First-principles data

Compound, Symmetry, System, Method, Remark, Result
CsAu3S2, P-3m1, holes, HSE06 + SOC, -, Seebeck coefficient at 600 K and a carrier concentration of 1e+18 cm⁻³ 578 uV/K; Seebeck coefficient at 600 K and a carrier concentration of 1e+19 cm⁻³ 381 uV/K; Seebeck coefficient at 600 K and a carrier concentration of 1e+20 cm⁻³ 195 uV/K; Seebeck coefficient at 600 K and a carrier concentration of 1e+21 cm⁻³ 67 uV/K
Ba2Ag2SbP, P-6m2, -, r²SCAN+rVV10, -, rms thermal displacement of P atoms parallel to c at 298 K 0.124 angstrom; r.m.s. amplitude of thermal vibration of P transverse to the c-axis at T = 298 K 0.092 angstrom
Nb-Ir-Pt compound Nb5IrPt4, #123, -, r2SCAN meta-GGA, -, average Bader volume per Nb atom 13.1 Å³; average Bader volume per Ir atom 18.5 Å³; average Bader volume per Pt atom 19.2 Å³
AuBiAs2 (gold bismuth arsenide), #12, -, r2SCAN meta-GGA, -, bandwidth of hyperbolic dispersion 0.00 eV; average interband ε₂ between 800 and 2500 nm 30
Co-Pd-Pt compound CoPd3Pt3, #160, ↑↓↑↓ spin stacking of (11-20) planes, DFT (PBEsol), -, N(E) within ~0.4 eV of E_F 1.601 states/eV per atom; maximum spin magnetic moment on a single atom 1.779 μB
La-Ag-Zn compound La2Ag5Zn5, #47, -, r2SCAN meta-GGA, -, DOS at E_F 0.50 per eV per atom
Y4Te3S4, #12, p-type transport, HSE06 + SOC, -, Seebeck coefficient at 600 K and a carrier concentration of 1e+18 cm⁻³ 671 uV/K; Seebeck coefficient at 600 K and a carrier concentration of 1e+19 cm⁻³ 473 uV/K; Seebeck coefficient at 600 K and a carrier concentration of 1e+20 cm⁻³ 277 uV/K; Seebeck coefficient at 600 K and a carrier concentration of 1e+21 cm⁻³ 95 uV/K
AlHf4N4, I4/m, at 16 GPa, GAM, -, average volume per atom 11.6 A^3/atom
C15H10AgN5O4, #4, -, r²SCAN+rVV10, -, effective mass of electrons in the layer plane 4.8 m_e; electron DOS mass m_de 6.5 m_e; effective density of states in the conduction band at 300 K 4.2e+20 cm⁻³; energy of the next conduction band above the lowest one 0.00 eV; hole eff. mass 6.3 m_e; in-plane m_h* 4.2 m_e
MgCdSe2 (magnesium cadmium selenide), #115, Se_Cd, r²SCAN+rVV10 with HSE06 band edges, -, "spectral width of the emission at T = 300 K (e⁻ capture, initial q = +1) 0.44 eV"
KSrPmBr6 (potassium strontium promethium bromide), #163, -, HSE06 hybrid DFT, 4f levels left out, calculated minimum direct band gap 5.55 eV
orthorhombic PtF4(010)/TiO2(101) [P4_2/mnm] stack, -, -, r²SCAN+rVV10, -, ideal work of separation 1.33 J/m^2; shortest interatomic distance across the interface 1.76 angstrom; dipole potential step across the interface 4.17 eV